Crystal	Space group	Case	Functional	Result
BiInLa4	C2/c	-	r2SCAN	theoretical band gap with spin-orbit coupling 0.00 eV
Sc8PtIn3	P63mc	-	r2SCAN	states at the Fermi level per eV per atom of its element (Sc 3d) 0.53; states at the Fermi level per eV per atom of its element (Pt 5d) 0.070; states at the Fermi level per eV per atom of its element (In 5s) 0.005; states at the Fermi level per eV per atom of its element (In 5p) 0.13
(110) potassium germanium fluoride surface	Fm-3m	11.6 Å film	HSE06	mean distance to the nearest neighbour 2.026 Å; distance between the film's outermost nuclei 11.10 Å; shortest distance between two atoms 1.782 Å
LiMnO6Si2	P-1	-	r2SCAN+U	energy of a vacancy of O in a face 4.53 eV
C3H4AgN3	Pna21	holes	r2SCAN with spin–orbit coupling	Seebeck coefficient at 300 K (doping 1e+18 per cm³) 722 μV/K; Seebeck coefficient at 300 K (doping 1e+19 per cm³) 524 μV/K; Seebeck coefficient at 300 K (doping 1e+20 per cm³) 325 μV/K; Seebeck coefficient at 300 K (doping 1e+21 per cm³) 123 μV/K
Mg3Ag2Al	Fd-3m	-	r2SCAN	volume 19.0 Å³/atom
Ge2MnSe4	C2/m	-	r2SCAN+rVV10	theoretical excess of a free layer's least direct gap over its band gap 0.00 eV; depth of a free layer's highest filled level below the vacuum's 4.99 eV; step in the vacuum level across a free layer 0.00 eV; theoretical excess of a free layer's band gap over the crystal's -0.06 eV; net moment of a free layer 0 μB per nm²
RhScZn	P-62m	-	r2SCAN	states at the Fermi level per eV per atom of its element (Sc 3d) 0.92; states at the Fermi level per eV per atom of its element (Rh 4d) 0.37; states at the Fermi level per eV per atom of its element (Zn 3d) 0.009